First-principles data

CuAl2-type Ta₂Ni (I4/mcm, tetragonal), T/K = 300
functional: r²SCAN
remark: metallic, and in good metals electrons carry most of the heat; the lattice part leaves out scattering by electrons, so may be too high
electronic heat conductivity λe at room temperature by the Wiedemann–Franz–Lorenz law: 18 W/m·K
κ_lat (a axis): 17 W/m·K
lattice contribution to the b-axis thermal conductivity: 17 W/m·K
LTC along the c-axis: 24 W/m·K

cubic Ti₈ON₇ (Fm-3m, cubic), T/K = 300
functional: r²SCAN
remark: metallic, and in good metals electrons carry most of the heat; the lattice part leaves out scattering by electrons, so may be too high
electronic heat conductivity λe at room temperature by the Wiedemann–Franz–Lorenz law: 23 W/m·K
κL: 38 W/m·K
κL (isotopically pure): 40 W/m·K
lattice thermal conductivity at a crystallite size of 100 nm: 15 W/m·K
phonon thermal diffusivity: 12 mm²/s
volumetric specific heat at constant volume: 3.21 MJ/(m³ K)
Cv-weighted anharmonic phonon linewidth as % of frequency: 1.1

orthorhombic Ti₄BN₂ (Cmcm, orthorhombic)
functional: r²SCAN
remark: metallic, and in good metals electrons carry most of the heat
electronic heat conductivity λe at room temperature by the Wiedemann–Franz–Lorenz law: 19 W/m·K
ratio of bulk to shear moduli (K/G): 1.58
longitudinal speed of sound: 9.28 km/s
shear sound velocity: 5.44 km/s
mean sound speed: 6.03 km/s
TD: 808 K
minimum lattice thermal conductivity κ_min: 2.3 W/m·K

Nb₂AlC MAX phase (P6₃/mmc, hexagonal), T/K = 300
functional: r²SCAN
remark: metallic, and in good metals electrons carry most of the heat; the lattice part leaves out scattering by electrons, so may be too high
electronic heat conductivity λe at room temperature by the Wiedemann–Franz–Lorenz law: 45 W/m·K
κL: 42 W/m·K
κL (isotopically pure): 42 W/m·K
lattice thermal conductivity at a crystallite size of 100 nm: 24 W/m·K
phonon thermal diffusivity: 18 mm²/s
volumetric specific heat at constant volume: 2.30 MJ/(m³ K)
Cv-weighted anharmonic phonon linewidth as % of frequency: 0.26
lab value: thermal conductivity 10 W/(m K) (298 K, lattice part, Wiedemann-Franz electronic part subtracted)

cubic MgPd₂Cu (Fm-3m, cubic)
functional: r²SCAN
remark: metallic, and in good metals electrons carry most of the heat
electronic heat conductivity λe at room temperature by the Wiedemann–Franz–Lorenz law: 220 W/m·K
ratio of bulk to shear moduli (K/G): 2.55
longitudinal speed of sound: 4.87 km/s
shear sound velocity: 2.47 km/s
mean sound speed: 2.77 km/s
TD: 341 K
minimum lattice thermal conductivity κ_min: 0.93 W/m·K

WPt (Pmma)
functional: r²SCAN
remark: metallic, and in good metals electrons carry most of the heat
electronic heat conductivity λe at room temperature by the Wiedemann–Franz–Lorenz law: 45 W/m·K
ratio of bulk to shear moduli (K/G): 2.02
longitudinal speed of sound: 5.09 km/s
shear sound velocity: 2.78 km/s
mean sound speed: 3.10 km/s
TD: 372 K
minimum lattice thermal conductivity κ_min: 0.96 W/m·K

cubic ordered Hf₀.₁₂₅Ti₀.₈₇₅N (Fm-3m, cubic), T/K = 300
functional: r²SCAN
remark: metallic, and in good metals electrons carry most of the heat; the lattice part leaves out scattering by electrons, so may be too high
electronic heat conductivity λe at room temperature by the Wiedemann–Franz–Lorenz law: 34 W/m·K
κL: 19 W/m·K
κL (isotopically pure): 20 W/m·K
lattice thermal conductivity at a crystallite size of 100 nm: 9.8 W/m·K
phonon thermal diffusivity: 6.0 mm²/s
volumetric specific heat at constant volume: 3.17 MJ/(m³ K)
Cv-weighted anharmonic phonon linewidth as % of frequency: 1.4

tetragonal SrGa₃Al₄ (P4/mmm, tetragonal)
functional: r²SCAN
remark: metallic, and in good metals electrons carry most of the heat
electronic heat conductivity λe at room temperature by the Wiedemann–Franz–Lorenz law: 40 W/m·K
ratio of bulk to shear moduli (K/G): 1.47
longitudinal speed of sound: 5.44 km/s
shear sound velocity: 3.25 km/s
mean sound speed: 3.60 km/s
TD: 393 K
minimum lattice thermal conductivity κ_min: 0.90 W/m·K

monoclinic Y₂Zn₃Al (Cm, monoclinic)
functional: r²SCAN
remark: metallic, and in good metals electrons carry most of the heat
electronic heat conductivity λe at room temperature by the Wiedemann–Franz–Lorenz law: 19 W/m·K
ratio of bulk to shear moduli (K/G): 1.44
longitudinal speed of sound: 5.07 km/s
shear sound velocity: 3.04 km/s
mean sound speed: 3.37 km/s
TD: 369 K
minimum lattice thermal conductivity κ_min: 0.84 W/m·K

C14 ZrAl₂ (P6₃/mmc, hexagonal)
functional: r²SCAN
remark: metallic, and in good metals electrons carry most of the heat
electronic heat conductivity λe at room temperature by the Wiedemann–Franz–Lorenz law: 21 W/m·K
ratio of bulk to shear moduli (K/G): 1.23
longitudinal speed of sound: 7.46 km/s
shear sound velocity: 4.66 km/s
mean sound speed: 5.13 km/s
TD: 588 K
minimum lattice thermal conductivity κ_min: 1.4 W/m·K

hexagonal Ti₂RhPdGa₂ (P-6m2, hexagonal)
functional: r²SCAN
remark: metallic, and in good metals electrons carry most of the heat
electronic heat conductivity λe at room temperature by the Wiedemann–Franz–Lorenz law: 25 W/m·K
ratio of bulk to shear moduli (K/G): 3.37
longitudinal speed of sound: 5.25 km/s
shear sound velocity: 2.42 km/s
mean sound speed: 2.73 km/s
TD: 331 K
minimum lattice thermal conductivity κ_min: 0.93 W/m·K